Simulation summary

TiPt4 (space group P4/mmm) by r2SCAN => hull distance 3 meV atom⁻¹, atomization energy per atom 6.24 eV per atom, density of states at the Fermi level 0.45 per eV per atom, bare linear specific-heat coefficient γb 5.35 mJ/(mol K²), ρ 18.2 g/cm^3, formation energy with SOC -0.740 eV per atom
Ca5RhPd4 (space group P4/mmm) by r2SCAN => hull distance 40 meV atom⁻¹, atomization energy per atom 3.81 eV per atom, density of states at the Fermi level 0.34 per eV per atom, bare linear specific-heat coefficient γb 8.0 mJ/(mol K²), ρ 5.76 g/cm^3
PtRhF6 (space group P-1) by r2SCAN => heat capacity at constant volume (50 K) 30.4 J/(mol K), heat capacity at constant volume (100 K) 75.2 J/(mol K), heat capacity at constant volume (200 K) 135.2 J/(mol K), heat capacity at constant volume (298 K) 163.2 J/(mol K), heat capacity at constant volume (600 K) 188.8 J/(mol K), heat capacity at constant volume (1000 K) 195.2 J/(mol K)
Mn3O2F6 (space group Pc) by r2SCAN+U => hull distance 63 meV atom⁻¹, density of states at the Fermi level 0.017 per eV per atom, bare linear specific-heat coefficient γb 0.4 mJ/(mol K²), ρ 4.13 g/cm^3
Rb5Pu2F12 (space group C2/m) by r2SCAN+U => hull distance 28 meV atom⁻¹, density of states at the Fermi level 0.50 per eV per atom, bare linear specific-heat coefficient γb 22.4 mJ/(mol K²), ρ 5.03 g/cm^3, total DOS at the Fermi energy calculated with SOC 0.55 per eV per atom
Ti2VC2N (space group C2/m) by PBEsol+DMFT => Sommerfeld coefficient γ 6.720 mJ/(mol K²)
huntite-type LaSc3(BO3)4 by r2SCAN => heat capacity at constant volume (50 K) 40 J/(mol K), heat capacity at constant volume (100 K) 122 J/(mol K), heat capacity at constant volume (200 K) 244 J/(mol K), heat capacity at constant volume (298 K) 318 J/(mol K), heat capacity at constant volume (600 K) 424 J/(mol K), heat capacity at constant volume (1000 K) 468 J/(mol K)
V2MoS8 (space group Cmm2), under an applied pressure of 1.5 GPa by PBEsol+DMFT => Sommerfeld coefficient γ 12.21 mJ/(mol K²)
PdSe2 (space group Pa-3) by PBEsol+DMFT => Sommerfeld coefficient γ 5.049 mJ/(mol K²)
Ba2Au6InSi (space group R-3m) by r2SCAN => hull distance 58 meV atom⁻¹, atomization energy per atom 3.73 eV per atom, density of states at the Fermi level 0.34 per eV per atom, bare linear specific-heat coefficient γb 8.0 mJ/(mol K²), ρ 10.62 g/cm^3, formation energy with SOC -0.559 eV per atom
Ca2Zn2Ge (space group C2/m) by r2SCAN => hull distance 61 meV atom⁻¹, atomization energy per atom 2.66 eV per atom, density of states at the Fermi level 0.29 per eV per atom, bare linear specific-heat coefficient γb 3.40 mJ/(mol K²), ρ 4.17 g/cm^3
Fe2WAl (space group Fm-3m) by r2SCAN => hull distance 64 meV atom⁻¹, atomization energy per atom 5.33 eV per atom, density of states at the Fermi level 0.36 per eV per atom, bare linear specific-heat coefficient γb 3.36 mJ/(mol K²), ρ 10.5 g/cm^3, formation energy with SOC -0.097 eV per atom
AgAu3In8 (space group Pm-3m) by r2SCAN => mean linear expansion coefficient α at 300 K 20.55 ×10⁻⁶ K⁻¹, Grüneisen parameter at 300 K 2.264, constant-pressure heat capacity at 300 K 309.0 J/(mol K), third-law entropy at 298.15 K 565.3 J/(mol K)
V2FeCo (space group P4/mmm) by r2SCAN => hull distance 94 meV atom⁻¹, atomization energy per atom 4.75 eV per atom, density of states at the Fermi level 0.85 per eV per atom, bare linear specific-heat coefficient γb 8.04 mJ/(mol K²), ρ 7.42 g/cm^3
BaGaAl (space group P4/nmm) by r2SCAN => hull distance 0.0 meV atom⁻¹, atomization energy per atom 3.28 eV per atom, density of states at the Fermi level 0.16 per eV per atom, bare linear specific-heat coefficient γb 1.11 mJ/(mol K²), ρ 4.64 g/cm^3
Fe2PdPtTe8 (space group C2/m) by PBEsol+DMFT => Sommerfeld coefficient γ 41.70 mJ/(mol K²)